DFT results

Formula, Symmetry, Theory, Result
PdCuKF6, P2, r2SCAN meta-GGA, average electron effective mass 34.00 m₀
CrP3O9, P2_1/c, r2SCAN+U, avg. spin mag. moment per Cr (own + induced) 3 μ_B